arcanite (K2SO4) by r2SCAN → isochoric heat capacity (50 K) 42.0 J/(mol K), isochoric heat capacity (100 K) 79.1 J/(mol K), isochoric heat capacity (200 K) 107.8 J/(mol K), isochoric heat capacity (298 K) 126.0 J/(mol K), isochoric heat capacity (600 K) 154.7 J/(mol K), isochoric heat capacity (1000 K) 165.9 J/(mol K) [lab value: heat capacity = 31.1 cal/(mol K) (II, 298 K)]
Ti2Mn12P7 (P-6) by r2SCAN → energy above hull 44 meV/atom, cohesive energy 4.07 eV/atom, states at Fermi level 0.58 per eV per atom, unenhanced Sommerfeld coefficient 28.6 mJ/(mol K²), density 6.14 g/cm³
scheelite-type HoVO4 by r2SCAN, harmonic, at constant volume → harmonic heat capacity at 298 K by r2SCAN 110.4 J/(mol K)
hexagonal Ir7Pd2 (P-62m, No. 189) by PBEsol+DMFT → electronic heat capacity coefficient γ 28.746 mJ/(mol K²)
trigonal TiVW (P3m1, No. 156) by r2SCAN → energy above hull 39 meV/atom, cohesive energy 5.79 eV/atom, states at Fermi level 0.89 per eV per atom, unenhanced Sommerfeld coefficient 6.33 mJ/(mol K²), density 10.17 g/cm³, formation energy with spin-orbit coupling -0.007 eV/atom
α-MnSe by r2SCAN → isochoric heat capacity (50 K) 20.0 J/(mol K), isochoric heat capacity (100 K) 37.8 J/(mol K), isochoric heat capacity (200 K) 46.4 J/(mol K), isochoric heat capacity (298 K) 48.2 J/(mol K), isochoric heat capacity (600 K) 49.4 J/(mol K), isochoric heat capacity (1000 K) 49.8 J/(mol K) [lab value: heat capacity = 12.2 cal/(mol K) (287 K, calorimetry)]
C6H10EuN3O11P2 (C2/c) by r2SCAN+rVV10 → vibrational entropy (50 K) 43 J/(mol K), vibrational entropy (100 K) 129 J/(mol K), vibrational entropy (200 K) 280 J/(mol K), vibrational entropy (298 K) 412 J/(mol K), vibrational entropy (600 K) 736 J/(mol K), vibrational entropy (1000 K) 1056 J/(mol K)
rhombohedral CdSc3(BO3)4 (R32, No. 155) by r2SCAN → energy above hull 62 meV/atom, cohesive energy 6.46 eV/atom, states at Fermi level 0.23 per eV per atom, unenhanced Sommerfeld coefficient 10.8 mJ/(mol K²), density 3.68 g/cm³
hexagonal TiTaB4 (P6/mmm, No. 191) by r2SCAN → energy above hull 11 meV/atom, cohesive energy 7.16 eV/atom, states at Fermi level 0.22 per eV per atom, unenhanced Sommerfeld coefficient 3.18 mJ/(mol K²), density 8.56 g/cm³, formation energy with spin-orbit coupling -0.928 eV/atom
orthorhombic ThRe4P2 (Cmmm, No. 65) by r2SCAN → energy above hull 0.0 meV/atom, cohesive energy 6.77 eV/atom, states at Fermi level 0.27 per eV per atom, unenhanced Sommerfeld coefficient 4.55 mJ/(mol K²), density 15.16 g/cm³, formation energy with spin-orbit coupling -0.615 eV/atom
orthorhombic CoB (Pnma, No. 62) by r2SCAN, harmonic, at constant volume → harmonic heat capacity at 298 K by r2SCAN 35.4 J/(mol K) [lab value: heat capacity = 34.6 J/(mol K) (B27, 298 K)]
tetragonal Zr2Pt2Ge (P4/mbm, No. 127) by r2SCAN → energy above hull 245 meV/atom, cohesive energy 6.23 eV/atom, states at Fermi level 0.40 per eV per atom, unenhanced Sommerfeld coefficient 4.70 mJ/(mol K²), density 11.42 g/cm³, formation energy with spin-orbit coupling -0.898 eV/atom
hexagonal Ba2Pd2SbAs (P-6m2, No. 187) by r2SCAN+rVV10 → energy above hull 14 meV/atom, cohesive energy 4.23 eV/atom, states at Fermi level 0.68 per eV per atom, unenhanced Sommerfeld coefficient 9.54 mJ/(mol K²), density 6.80 g/cm³, formation energy with spin-orbit coupling -1.028 eV/atom
hexagonal YZnSi (P63/mmc, No. 194) by r2SCAN → energy above hull 0.0 meV/atom, cohesive energy 4.15 eV/atom, states at Fermi level 0.39 per eV per atom, unenhanced Sommerfeld coefficient 2.73 mJ/(mol K²), density 5.17 g/cm³
hexagonal Na3P (P63/mmc) by PBEsol → entropy at 298.15 K 144.48 J/(mol K)
tetragonal PbNiBiF (P4/nmm, No. 129), +0.75% uniaxial strain parallel to [001] by PBEsol+DMFT → electronic heat capacity coefficient γ 7.600 mJ/(mol K²)
monoclinic HfZrTiVS8 (P2/m, No. 10), keeping the HfZrTiSnS8 lattice by PBEsol+DMFT → electronic heat capacity coefficient γ 58.43 mJ/(mol K²)
RhAuBi4 (P4/mmm) by r2SCAN+rVV10 → energy above hull 30 meV/atom, cohesive energy 3.39 eV/atom, states at Fermi level 0.33 per eV per atom, unenhanced Sommerfeld coefficient 4.68 mJ/(mol K²), density 11.93 g/cm³, formation energy with spin-orbit coupling -0.026 eV/atom
monoclinic TiSnS4 (P2/m, No. 10) by r2SCAN+rVV10 → energy above hull 73 meV/atom, cohesive energy 4.39 eV/atom, states at Fermi level 0.06 per eV per atom, unenhanced Sommerfeld coefficient 0.84 mJ/(mol K²), density 3.81 g/cm³, formation energy with spin-orbit coupling -0.943 eV/atom
monoclinic Ta3NbCo4P4 (Pm, No. 6) by PBEsol+DMFT → electronic heat capacity coefficient γ 25.32 mJ/(mol K²)
monoclinic Cu5P (C2/m, No. 12) by r2SCAN → energy above hull 105 meV/atom, cohesive energy 3.77 eV/atom, states at Fermi level 0.32 per eV per atom, unenhanced Sommerfeld coefficient 4.56 mJ/(mol K²), density 8.27 g/cm³
orthorhombic PdPbS (Pca21, No. 29) by PBEsol+DMFT → electronic heat capacity coefficient γ 1.398 mJ/(mol K²)
tetragonal Sr2Au5Zn2 (P4/mmm, No. 123) by r2SCAN → energy above hull 106 meV/atom, cohesive energy 3.16 eV/atom, states at Fermi level 0.27 per eV per atom, unenhanced Sommerfeld coefficient 5.76 mJ/(mol K²), density 11.02 g/cm³, formation energy with spin-orbit coupling -0.515 eV/atom
tetragonal NdHO (P4/nmm, No. 129) by r2SCAN → vibrational entropy (50 K) 4.5 J/(mol K), vibrational entropy (100 K) 15.3 J/(mol K), vibrational entropy (200 K) 36.6 J/(mol K), vibrational entropy (298 K) 54.3 J/(mol K), vibrational entropy (600 K) 94.5 J/(mol K), vibrational entropy (1000 K) 129.3 J/(mol K)
orthorhombic HgSO4 (Pmn21, No. 31) by r2SCAN → lowest optical phonon at the zone centre (negative if imaginary) 41.58 cm⁻¹, mean linear thermal expansion coefficient at 300 K 13.04 10⁻⁶/K, mean Grüneisen parameter at 300 K 1.214, heat capacity at constant pressure at 300 K 103.86 J/(mol K), entropy at 298.15 K 138.54 J/(mol K) [lab value: heat capacity = 102.3 J/(mol K) (298 K), standard entropy = 140 J/(mol K) (298 K)]
orthorhombic MgZrNi (Cmcm, No. 63) by r2SCAN → energy above hull 9 meV/atom, cohesive energy 4.32 eV/atom, states at Fermi level 0.48 per eV per atom, unenhanced Sommerfeld coefficient 3.39 mJ/(mol K²), density 5.21 g/cm³
monoclinic K2NaBP2 (C2/m, No. 12) by r2SCAN+rVV10 → vibrational entropy (50 K) 26.4 J/(mol K), vibrational entropy (100 K) 75.6 J/(mol K), vibrational entropy (200 K) 150.0 J/(mol K), vibrational entropy (298 K) 200.4 J/(mol K), vibrational entropy (600 K) 297.0 J/(mol K), vibrational entropy (1000 K) 370.8 J/(mol K)
triclinic C8H10CoN4O6S2 (P-1, No. 2) by r2SCAN+rVV10 → vibrational entropy (50 K) 31 J/(mol K), vibrational entropy (100 K) 99 J/(mol K), vibrational entropy (200 K) 236 J/(mol K), vibrational entropy (298 K) 353 J/(mol K), vibrational entropy (600 K) 654 J/(mol K), vibrational entropy (1000 K) 949 J/(mol K)
rhombohedral Sr2SbI (R-3m, No. 166) by r2SCAN → lowest optical phonon at the zone centre (negative if imaginary) 50.50 cm⁻¹, mean linear thermal expansion coefficient at 300 K 22.13 10⁻⁶/K, thermal expansion coefficient across the c axis at 300 K 18.14 10⁻⁶/K, thermal expansion coefficient along the c axis at 300 K 30.12 10⁻⁶/K, mean Grüneisen parameter at 300 K 1.556, heat capacity at constant pressure at 300 K 101.08 J/(mol K)
monoclinic SrAuSbSe3 (P21/m, No. 11) by r2SCAN+rVV10 → energy above hull 64 meV/atom, cohesive energy 3.65 eV/atom, states at Fermi level 0.07 per eV per atom, unenhanced Sommerfeld coefficient 1.02 mJ/(mol K²), density 7.01 g/cm³, formation energy with spin-orbit coupling -0.870 eV/atom
InVO4 (Cmcm) by r2SCAN → mean linear thermal expansion coefficient at 300 K 4.759 10⁻⁶/K, mean Grüneisen parameter at 300 K 0.508, heat capacity at constant pressure at 300 K 110.04 J/(mol K), entropy at 298.15 K 114.12 J/(mol K)
layered Li2MnO3 (C2/m) by r2SCAN+U → isochoric heat capacity (50 K) 4.2 J/(mol K), isochoric heat capacity (100 K) 24.6 J/(mol K), isochoric heat capacity (200 K) 76.8 J/(mol K), isochoric heat capacity (298 K) 106.8 J/(mol K), isochoric heat capacity (600 K) 136.8 J/(mol K), isochoric heat capacity (1000 K) 144.6 J/(mol K)